DFT results

Q: What does r2SCAN+rVV10 give for monoclinic InTeO3Br [P2_1/c, no. 14]?
A: The electron band mass is 0.97 mₑ.

Q: What does SevenNet-0 (machine-learned potential) give for the (0 0 1) tetragonal CrW surface [P4/nmm, no. 129] (12.0-Å-thick slab)?
A: The E_surf is 3.64 J/m2.

Task: estimate the HSE06 result for MgAlF5 [C2/c].
Answer: calculated band-gap energy 9.51 eV

Task: estimate the r²SCAN result for orthorhombic Pb4Fe2RuIrSr2 [C222, no. 21] (remark: doubtful).
Answer: E_f 0.04 eV/atom

Q: What does BEEF-vdW give for rhombohedral Ni3CoFe [R3m, no. 160] (P = 8 GPa)?
A: The magnetization M is 1.20 Bohr magnetons per atom.

Q: What does r²SCAN give for hexagonal cobalt(II) sulfide [P6_3/m, no. 176]?
A: The modulus of rigidity is 25.4 GPa, the Young modulus is 57.1 GPa, the transverse contraction ratio is 0.13, the ρ is 4.06 g/cm^3, the incompressibility K is 25.4 GPa and the Ranganathan–Ostoja-Starzewski anisotropy index is 0.04.
As measured, CoS (P63/mmc) has a density of 5.95 g/cm³.

Q: What does HSE06 give for hexagonal CrB2P4 [P6_3/mmc, no. 194]?
A: The E_f is -0.27 eV/atom.

Task: estimate the r²SCAN result for tetragonal CaGe3 [I4/mmm, no. 139].
Answer: Ca c-axis RMS displacement at 298 K 0.095 angstrom, rms vibrational amplitude of calcium in a direction perpendicular to c at 298 K 0.113 angstrom, Ge c-axis RMS displacement at 298 K 0.103 angstrom and rms vibrational amplitude of germanium in a direction perpendicular to c at 298 K 0.111 angstrom